Calculated properties

DFT-r2SCAN predicts that InIr2NiB (space group P4/mmm) has an electrons per atom (filled shells, Ni 3d) of 8.9, a band centre from the Fermi level (filled shells, Ni 3d) of -1.84 eV, an electrons per atom (filled shells, Ir 5d) of 8.0, a band centre from the Fermi level (filled shells, Ir 5d) of -3.25 eV, an electrons per atom (filled shells, In 5s) of 1.1 and a band centre from the Fermi level (filled shells, In 5s) of -7.10 eV.

r2SCAN+rVV10 predicts that C14H24AuKN2O6S2 (space group P-1) has an electrons per atom (filled shells, S 3p) of 4.2 and a band centre from the valence band top (filled shells, S 3p) of -2.85 eV.

r2SCAN+rVV10 gives ZrSr2Se4 (space group Pbam) an electrons per atom (filled shells, Zr 4d) of 2.5, an electrons per atom (filled shells, Se 4p) of 5.0 and a band centre from the valence band top (filled shells, Se 4p) of -2.06 eV.

DFT-r2SCAN predicts that CuPt2Rh3 (space group C2/m) has an electrons per atom (filled shells, Rh 4d) of 8.2, a band centre from the Fermi level (filled shells, Rh 4d) of -2.97 eV, an electrons per atom (filled shells, Pt 5d) of 9.0, a band centre from the Fermi level (filled shells, Pt 5d) of -3.49 eV, an electrons per atom (filled shells, Cu 3d) of 9.7 and a band centre from the Fermi level (filled shells, Cu 3d) of -2.56 eV.

r2SCAN+rVV10 gives InCaTl2Cl5 (space group Cmc21) an electrons per atom (filled shells, Cl 3p) of 5.6 and a band centre from the valence band top (filled shells, Cl 3p) of -2.37 eV.

r2SCAN+U predicts that Ni2RbF6 (space group Fd-3m) has an electrons per atom (filled shells, Rb 4p) of 6.0, a band centre from the Fermi level (filled shells, Rb 4p) of -8.62 eV, an electrons per atom (filled shells, Ni 3d) of 8.0, a band centre from the Fermi level (filled shells, Ni 3d) of -2.66 eV, an electrons per atom (filled shells, F 2p) of 5.7 and a band centre from the Fermi level (filled shells, F 2p) of -3.39 eV.

DFT-r2SCAN gives Ag2RhLa6C (space group P21/c) an electrons per atom (filled shells, Ag 4d) of 9.7, a band centre from the Fermi level (filled shells, Ag 4d) of -5.12 eV, an electrons per atom (filled shells, C 2p) of 3.1 and a band centre from the Fermi level (filled shells, C 2p) of -1.85 eV.

DFT-r2SCAN predicts that ZrGeSb (space group P4/nmm) has an electrons per atom (filled shells, Zr 4d) of 3.2, a band centre from the Fermi level (filled shells, Zr 4d) of -2.00 eV, an electrons per atom (filled shells, Ge 4s) of 1.4, a band centre from the Fermi level (filled shells, Ge 4s) of -8.32 eV, an electrons per atom (filled shells, Ge 4p) of 2.7 and a band centre from the Fermi level (filled shells, Ge 4p) of -2.93 eV.

DFT-r2SCAN predicts that BiVO4 (bismuth vanadium tetraoxide) (space group Pnna) has an electrons per atom (filled shells, Bi 6s) of 1.7, a band centre from the valence band top (filled shells, Bi 6s) of -7.94 eV, an electrons per atom (filled shells, Bi 6p) of 1.3, a band centre from the valence band top (filled shells, Bi 6p) of -3.60 eV, an electrons per atom (filled shells, V 3d) of 2.9 and a band centre from the valence band top (filled shells, V 3d) of -3.51 eV.

DFT-r2SCAN predicts that Ag2CuCa8 (space group Cm) has an electrons per atom (filled shells, Cu 3d) of 9.9, a band centre from the Fermi level (filled shells, Cu 3d) of -2.90 eV, an electrons per atom (filled shells, Ag 4d) of 9.9 and a band centre from the Fermi level (filled shells, Ag 4d) of -5.11 eV.

DFT-r2SCAN predicts that Rh6CoV2 (space group Fmmm) has an electrons per atom (filled shells, V 3d) of 3.7, a band centre from the Fermi level (filled shells, V 3d) of -2.57 eV, an electrons per atom (filled shells, Co 3d) of 7.7, a band centre from the Fermi level (filled shells, Co 3d) of -2.47 eV, an electrons per atom (filled shells, Rh 4d) of 8.2 and a band centre from the Fermi level (filled shells, Rh 4d) of -2.96 eV.

r2SCAN+rVV10 gives C16H15N3O (space group P-1) an electrons per atom (filled shells, C 2p) of 2.8, a band centre from the valence band top (filled shells, C 2p) of -5.02 eV, an electrons per atom (filled shells, H 1s) of 0.6, a band centre from the valence band top (filled shells, H 1s) of -6.83 eV, an electrons per atom (filled shells, O 2p) of 4.7 and a band centre from the valence band top (filled shells, O 2p) of -3.80 eV.

DFT-r2SCAN predicts that Sc2Y2C2N (space group C2/m) has an electrons per atom (filled shells, N 2p) of 4.2 and a band centre from the Fermi level (filled shells, N 2p) of -3.46 eV.

DFT-r2SCAN gives Bi2In8Au (space group C2/m) an electrons per atom (filled shells, Bi 6s) of 1.8, a band centre from the Fermi level (filled shells, Bi 6s) of -10.72 eV, an electrons per atom (filled shells, Bi 6p) of 3.1 and a band centre from the Fermi level (filled shells, Bi 6p) of -2.64 eV.

DFT-r2SCAN predicts that NbLaN2 (space group Pnma) has an electrons per atom (filled shells, N 2p) of 3.9 and a band centre from the Fermi level (filled shells, N 2p) of -4.29 eV.

DFT-r2SCAN gives Ni8Y3La (space group R3m) an electrons per atom (filled shells, La 5d) of 2.8, a band centre from the Fermi level (filled shells, La 5d) of -2.69 eV, an electrons per atom (filled shells, La 4f) of 0.3, a band centre from the Fermi level (filled shells, La 4f) of -1.84 eV, an electrons per atom (filled shells, Y 4d) of 2.3 and a band centre from the Fermi level (filled shells, Y 4d) of -2.62 eV.

DFT-r2SCAN gives ScYB12 (space group P4/mmm) an electrons per atom (filled shells, Y 4d) of 1.6, a band centre from the Fermi level (filled shells, Y 4d) of -4.75 eV, an electrons per atom (filled shells, Sc 3d) of 1.5, a band centre from the Fermi level (filled shells, Sc 3d) of -2.77 eV, an electrons per atom (filled shells, B 2p) of 2.5 and a band centre from the Fermi level (filled shells, B 2p) of -6.13 eV.

DFT-r2SCAN gives Zn4AgIrLa2 (space group Amm2) an electrons per atom (filled shells, La 5d) of 2.7, a band centre from the Fermi level (filled shells, La 5d) of -2.43 eV, an electrons per atom (filled shells, La 4f) of 0.2, a band centre from the Fermi level (filled shells, La 4f) of -1.61 eV, an electrons per atom (filled shells, Ir 5d) of 8.3 and a band centre from the Fermi level (filled shells, Ir 5d) of -2.34 eV.

DFT-r2SCAN predicts that Ti2Fe5GaB2 (space group P4/mbm) has an electrons per atom (filled shells, Ti 3d) of 2.8, a band centre from the Fermi level (filled shells, Ti 3d) of -2.43 eV, an electrons per atom (filled shells, Fe 3d) of 6.9, a band centre from the Fermi level (filled shells, Fe 3d) of -2.49 eV, an electrons per atom (filled shells, Ga 4s) of 1.2 and a band centre from the Fermi level (filled shells, Ga 4s) of -7.68 eV.

r2SCAN+U predicts that TiNpBaO6 (space group P-31c) has an electrons per atom (filled shells, Ba 5p) of 5.9, a band centre from the valence band top (filled shells, Ba 5p) of -10.50 eV, an electrons per atom (filled shells, Np 6d) of 1.6, a band centre from the valence band top (filled shells, Np 6d) of -3.55 eV, an electrons per atom (filled shells, Np 5f) of 3.5 and a band centre from the valence band top (filled shells, Np 5f) of -1.58 eV.

r2SCAN+rVV10 predicts that Zn3TeSe2 (space group Cc) has an electrons per atom (filled shells, Se 4p) of 5.2 and a band centre from the valence band top (filled shells, Se 4p) of -2.81 eV.

DFT-r2SCAN gives Pd7SnSe2 (space group I4/mmm) an electrons per atom (filled shells, Se 4p) of 4.3 and a band centre from the Fermi level (filled shells, Se 4p) of -5.44 eV.

DFT-r2SCAN gives ZrCaGe2O7 (space group C2) an electrons per atom (filled shells, Zr 4d) of 1.7, a band centre from the valence band top (filled shells, Zr 4d) of -2.85 eV, an electrons per atom (filled shells, Ge 4s) of 0.5, a band centre from the valence band top (filled shells, Ge 4s) of -6.76 eV, an electrons per atom (filled shells, Ge 4p) of 1.0 and a band centre from the valence band top (filled shells, Ge 4p) of -3.67 eV.

DFT-r2SCAN gives ZrHfCN (space group R3m) an electrons per atom (filled shells, Hf 5d) of 2.5, a band centre from the Fermi level (filled shells, Hf 5d) of -4.32 eV, an electrons per atom (filled shells, Zr 4d) of 2.6, a band centre from the Fermi level (filled shells, Zr 4d) of -4.09 eV, an electrons per atom (filled shells, C 2p) of 3.4 and a band centre from the Fermi level (filled shells, C 2p) of -3.58 eV.

DFT-r2SCAN predicts that Zr2MgC (space group R-3m) has an electrons per atom (filled shells, Zr 4d) of 3.0, a band centre from the Fermi level (filled shells, Zr 4d) of -2.24 eV, an electrons per atom (filled shells, C 2p) of 3.3 and a band centre from the Fermi level (filled shells, C 2p) of -3.37 eV.

DFT-r2SCAN predicts that La6ZnSi2 (space group Immm) has an electrons per atom (filled shells, La 5d) of 2.3, a band centre from the Fermi level (filled shells, La 5d) of -1.27 eV, an electrons per atom (filled shells, La 4f) of 0.1, a band centre from the Fermi level (filled shells, La 4f) of -1.00 eV, an electrons per atom (filled shells, Zn 3d) of 9.9 and a band centre from the Fermi level (filled shells, Zn 3d) of -6.88 eV.

DFT-r2SCAN gives Sn3Sc7N2 (space group Cmmm) an electrons per atom (filled shells, N 2p) of 4.2 and a band centre from the Fermi level (filled shells, N 2p) of -4.64 eV.

DFT-r2SCAN predicts that Zr2AcF11 (space group Ibam) has an electrons per atom (filled shells, F 2p) of 5.5 and a band centre from the valence band top (filled shells, F 2p) of -1.45 eV.

r2SCAN+rVV10 predicts that AgCN4H4 (space group P-1) has an electrons per atom (filled shells, Ag 4d) of 9.8, a band centre from the valence band top (filled shells, Ag 4d) of -2.49 eV, an electrons per atom (filled shells, C 2p) of 2.9, a band centre from the valence band top (filled shells, C 2p) of -6.08 eV, an electrons per atom (filled shells, N 2p) of 3.5 and a band centre from the valence band top (filled shells, N 2p) of -5.40 eV.

DFT-r2SCAN gives Ni3Ti3GeSi2 (space group P-62m) an electrons per atom (filled shells, Ti 3d) of 3.0, a band centre from the Fermi level (filled shells, Ti 3d) of -2.17 eV, an electrons per atom (filled shells, Ni 3d) of 8.8, a band centre from the Fermi level (filled shells, Ni 3d) of -2.39 eV, an electrons per atom (filled shells, Ge 4s) of 1.4 and a band centre from the Fermi level (filled shells, Ge 4s) of -9.72 eV.

DFT-r2SCAN predicts that Pd4Sc3Y2Si6 (space group Immm) has an electrons per atom (filled shells, Si 3p) of 3.1 and a band centre from the Fermi level (filled shells, Si 3p) of -3.23 eV.

r2SCAN+U gives NpCa2K2O6 (space group C2/m) an electrons per atom (filled shells, K 3p) of 6.0, a band centre from the valence band top (filled shells, K 3p) of -12.29 eV, an electrons per atom (filled shells, Np 6d) of 1.7, a band centre from the valence band top (filled shells, Np 6d) of -2.73 eV, an electrons per atom (filled shells, Np 5f) of 3.5 and a band centre from the valence band top (filled shells, Np 5f) of -1.08 eV.